Ge3N4 [I-43d]; TPSS; unit cell volume (28 atoms) 329.1 Å³; volume per atom 11.75 Å³
Sr7CaAs4 [C2/m]; HSE; conventional cell volume 784.4 Å³; number of atoms in the cell 24; volume per atom 32.68 Å³
Pd5AgSe [No. 123]; GAM; unit cell volume 122.1 Å³; number of atoms in the cell 7; volume per atom 17.44 Å³
Ti2AlN MAX phase; MACE-MPA-0 (machine-learned potential); unit-cell volume 105.5 Å³; number of atoms in the cell 8
EuSc22HfTe12S24 [No. 25]; r2SCANh; volume of the unit cell 1529 Å³; number of atoms in the cell 60
Na3CePr2S6 [No. 12]; r2SCAN+rVV10; cell volume V 587.8 Å³; number of atoms in the cell 24
WO2 [No. 160]; rVV10; unit cell volume (hexagonal axes) 105.2 Å³; number of formula units Z 3
Ti4C3N [No. 221]; PET-MAD-S 1.6 (machine-learned potential); unit-cell volume 80.41 Å³; number of formula units Z 1
LiBa2O6I [No. 225]; DFT-LDA; unit cell volume 528.1 Å³; number of atoms in the cell 40
BaGe2 [C2]; r²SCAN; cell volume 928.8 Å³; number of atoms in the cell 30
Cs2HgSnSe4 [No. 2]; r2SCAN+rVV10; conventional cell volume 578.4 Å³; number of atoms in the cell 16
TiS [No. 129]; GGA-PBEsol; unit-cell volume 59.08 Å³; number of atoms in the cell 4; volume per atom 14.77 Å³
HfZr3Ru4Sb4 [No. 215]; PET-MAD-S 1.6 (machine-learned potential); unit cell volume (12 atoms) 252.2 Å³
Y4Pt3 [No. 123]; r²SCAN; unit cell volume 166.0 Å³; number of formula units Z 1
Na2BeSi5 [No. 122]; GGA-PBE; unit-cell volume (32 atoms) 579.5 Å³
WMo3 [No. 129]; r²SCAN; unit cell volume 125.7 Å³; number of formula units Z 2
BaSr2Ag9 [No. 166]; r²SCAN; unit cell volume (hexagonal axes) 839.2 Å³; number of atoms in the cell 36; volume per atom 23.31 Å³
K3CaCr2Cl9 [No. 164]; r2SCAN+U+rVV10; conventional cell volume (Z = 1) 385.7 Å³
Li4TiGeO6 [No. 12]; r²SCAN; unit-cell volume 411.8 Å³; number of atoms in the cell 48
LiZrCu4 [F-43m]; WC; volume of the unit cell (Z = 4) 329.2 Å³; volume per atom 13.72 Å³
Ca2UH8 [No. 71]; r²SCAN; unit cell volume (Z = 2) 219.8 Å³
La2Cu2SnSi [No. 187]; r²SCAN; conventional cell volume 140.6 Å³; number of atoms in the cell 6; volume per atom 23.44 Å³
Pb2CdH6 [No. 139]; WC; conventional cell volume (Z = 2) 220.2 Å³
CrMnPt6 [No. 123]; SevenNet-0 (machine-learned potential); cell volume 122.1 Å³; number of atoms in the cell 8
MgAlNOF6 [No. 46]; r2SCAN+rVV10; unit-cell volume 490.0 Å³; number of formula units Z 4
TaNb2P3 [No. 43]; PET-OMAD-S (machine-learned potential); unit cell volume 745.4 Å³; number of formula units Z 8
Cs3BP2 [No. 15]; r2SCAN+rVV10; unit cell volume 864.5 Å³; number of atoms in the cell 24
monoclinic NiP2 [No. 15]; r²SCAN; unit cell volume (12 atoms) 176.4 Å³
Y2Pt4InGa3 [No. 115]; r²SCAN; volume of the unit cell 189.5 Å³; number of formula units Z 1
MgHf4InN2 [P-6m2]; r²SCAN; conventional cell volume (Z = 1) 135.9 Å³
KTl6VO6 [No. 166]; PBE+U; cell volume (hexagonal axes) 989.1 Å³; number of atoms in the cell 42
BaMgAuAg [No. 160]; GGA-PBEsol; unit cell volume (hexagonal axes) 319.8 Å³; number of formula units Z 3